DFT results

* LaYIr2Ga2 (P-3m1): r²SCAN unit-cell volume (Z = 1) 125.6 Å³
* tetragonal AlCuZr₂ (P4/mmm, tetragonal): GGA-PBEsol volume of the conventional unit cell 70.42 Å³, number of formula units Z 1
* trigonal Ge₄Ir₅Ni₂ (P3m1, trigonal): MACE-MPA-0 (machine-learned potential) cell volume V 161.4 Å³, number of atoms in the cell 11
* trigonal CaLa₂Ti (P3̄m1, trigonal): optB88-vdW unit-cell volume 132.2 Å³, number of atoms in the cell 4
* A15 Nb₃Sb: r²SCAN conventional cell volume (8 atoms) 147.3 Å³
* SiGe (P3m1): GGA-PBE conventional cell volume 176.5 Å³, number of formula units Z 4
* orthorhombic Ba₂CoO₅ (Cmcm, orthorhombic): r2SCAN+U conventional cell volume 479.4 Å³, number of formula units Z 4
* MgMoPt6 (P4/mmm): r²SCAN volume of the unit cell (Z = 1) 121.7 Å³
* tetragonal Hg₂SSe (I4̄2d, tetragonal): HSE12s volume of the unit cell (16 atoms) 440.7 Å³
* calcite LuBO3 (R-3c): CHGNet 0.3.0 (machine-learned potential) cell volume V (hexagonal axes, 30 atoms) 339.9 Å³
* AgTi2S4 (C2/m): r²SCAN unit cell volume 267.3 Å³, number of atoms in the cell 14
* MgScS2 (R-3m): BEEF-vdW conventional cell volume (hexagonal axes, 12 atoms) 215.8 Å³
* BaCaSiS4 (Pnma): GGA-PBEsol volume of the unit cell (28 atoms) 723.0 Å³
* RhIn3 (P42/mnm): GGA-PBEsol volume of the conventional unit cell 351.9 Å³, number of formula units Z 4, volume per atom 21.99 Å³
* 4H-elemental silver: GGA-PBEsol conventional cell volume 66.63 Å³, number of atoms in the cell 4
* cubic AsIn₂P (F4̄3m, cubic): GGA-PBEsol volume of the unit cell 1714 Å³, number of formula units Z 16, volume per atom 26.79 Å³